compound	space group	system	theory	remark	result
Cs<sub>2</sub>PO<sub>3</sub>F	Pnma	-	DFT (r2SCAN)	-	static k value 6.6
VCsO<sub>3</sub>	Pbcm	-	r²SCAN+D3	-	formation energy -2.56 eV atom⁻¹
Fe(C3H6O)2(SCN)2	P-1	-	r²SCAN+rVV10	-	electric field gradient V<sub>zz</sub> at N -3.21 ×10²¹ V/m²; η<sub>Q</sub>(N) 0.28; abs(C<sub>Q</sub>) for N 1.58 MHz; N NQR frequency ν<sub>NQR</sub> (highest line) 1.30 MHz; electric field gradient V<sub>zz</sub> at Fe 20.2 ×10²¹ V/m²; η<sub>Q</sub>(Fe) 0.57
C<sub>8</sub>H<sub>6</sub>Br<sub>2</sub>Cl<sub>2</sub>CuN<sub>4</sub> (001)	P2<sub>1</sub>/c	H (out of NH) termination above C, N (out of NH), H, C, C, Cl, NBr, C, CuH<sub>2</sub>, C, NBr, Cl, C, C, H, NH, C, C, NH and H	r²SCAN+rVV10	-	shift of the outer H atoms toward the vacuum, relative to the slab midplane 0.05 angstrom
K3NaS2	Ibam	-	r²SCAN+rVV10	-	electron effective mass along the a axis 0.33 m_0; b-axis electron effective mass 0.35 m_0; electron effective mass along [001] 0.36 m_0
Na2BiNi2O6	C2/m	-	r²SCAN+U	-	net magnetization 0.00 μB/atom
C<sub>24</sub>H<sub>27</sub>N<sub>3</sub>O<sub>8</sub>SZn	P1	-	r²SCAN+rVV10 shifted to the HSE06 gap	-	direct-transition absorption onset at α = 1 × 10⁴ cm⁻¹ 3.52 eV; calculated E<sub>onset</sub> − E<sub>g</sub> 0.03 eV; direct-transition absorption onset at α = 10 × 10⁴ cm⁻¹ 3.52 eV; absorption coefficient at 589 nm from direct transitions 0.00 per μm; theoretical maximum power conversion efficiency of a 0.5 μm thick solar cell from direct absorption 1.2 %
Cu<sub>3</sub>SrO<sub>4</sub>	Pm-3n	-	r²SCAN+U	-	convex hull distance ΔE<sub>hull</sub> 68 meV atom⁻¹; mass per unit volume 6.20 g/cm3
3R-NbS<sub>2</sub>	-	-1% (0001) biaxial strain	HSE06+D3(BJ)	-	average DOS within approximately ±0.2 eV of the Fermi level 0.666 states/eV per atom; average band velocity magnitude at E<sub>F</sub> 3.130 10⁵ m/s; elastic strain energy 3.441 meV atom⁻¹; average in-plane stress (tensile positive) -2.927 GPa
Ti4VN5	C2/m	-	DFT (r2SCAN)	-	electronic DOS at the Fermi energy 0.35 per eV per atom
HfVSe4	P21/m	sheet, 2 layers	rVV10	-	cleavage energy E<sub>cl</sub> 0.44 J m⁻²
HgBa<sub>2</sub>AsP	Cmc2<sub>1</sub>	-	r²SCAN+rVV10	-	b-axis electron effective mass 0.15 m_0; electron effective mass along [001] 0.23 m_0; electron effective mass along the a axis 0.25 m_0
V<sub>2</sub>CuF<sub>12</sub>	P-1	-	r²SCAN+D3(BJ)	doubtful	electron effective mass 5.58 m_0
Si2(CN2)N2	Aea2	O on N's site, site 8b at 0.03 0.09 0.06, in equilibrium with the phases into which the crystal would decompose	r²SCAN with HSE06 band edges	-	formation energy for E<sub>F</sub> in the middle of the band gap 2.79 eV
epsilon-TiO	-	-1.6% (10-10) biaxial strain	DFT (PBEsol)	-	lowest zone-centre optic mode frequency (negative when imaginary) 257.7 cm^-1
MgCaSi<sub>2</sub>O<sub>6</sub>	C2/c	fluorine substitutional on oxygen, 8f site at (0.13, 0.1, 0.69), most favorable growth conditions for the defect	r²SCAN with HSE06 band edges	-	charge-state +1 formation energy (E<sub>F</sub> at the VB maximum) -2.97 eV; charge-state 0 formation energy (E<sub>F</sub> at the VB maximum) 2.64 eV; charge-state -1 formation energy (E<sub>F</sub> at the VB maximum) 7.13 eV
ZnGeS₃	R3̄	-	r²SCAN+D3(BJ)	-	atomic volume 18.9 Å3/atom
Co<sub>5</sub>Nb	Cmmm	-	DFT (r2SCAN)	-	electric field gradient V<sub>zz</sub> at Nb -1.04 ×10²¹ V/m²; η<sub>Q</sub>(Nb) 0.46; abs(C<sub>Q</sub>) for Nb 8.02 MHz; Nb NQR frequency ν<sub>NQR</sub> (highest line) 1.31 MHz
Cu<sub>2</sub>C<sub>5</sub>NH<sub>4</sub>SBr	Pc	-	DFT (r2SCAN)	-	11 component of the elastic stiffness tensor in Voigt notation 46.2 GPa; 12 component of the elastic stiffness tensor in Voigt notation 14.5 GPa; 13 component of the elastic stiffness tensor in Voigt notation 17.9 GPa; 22 component of the elastic stiffness tensor in Voigt notation 92.5 GPa; 23 component of the elastic stiffness tensor in Voigt notation 19.2 GPa; 33 component of the elastic stiffness tensor in Voigt notation 28.2 GPa
stack of two Sb monolayers	-	-	r²SCAN+rVV10	-	work of separation 0.349 J m⁻²; shear stiffness 79.0 GPa/nm; vertical gap between the layers' outermost atomic centres 2.43 angstrom
BaCaSn4	F-43m	-	hybrid DFT (HSE06)	-	calculated SOC-corrected band gap 0.00 eV
Cu<sub>3</sub>BiS<sub>4</sub>	Pmn2<sub>1</sub>	-	DFT (r2SCAN)	-	occupied S 3p band center relative to the Fermi level -3.67 eV
GaRu<sub>2</sub>Ge	Fm-3m	-	DFT (r2SCAN)	-	ε<sub>2</sub>^inter(0.5 eV) 19; ε<sub>2</sub>^inter(0.75 eV) 5.7; ε<sub>2</sub>^inter(1 eV) 2.8; ε<sub>2</sub>^inter(1.25 eV) 1.8; ε<sub>2</sub>^inter(1.5 eV) 2.2; ε<sub>2</sub>^inter(2 eV) 7.8
In<sub>4</sub>RbI<sub>5</sub>	I4/m	-	hybrid DFT (HSE06)	without LO-TO splitting	top zone-centre optical mode 97 cm^-1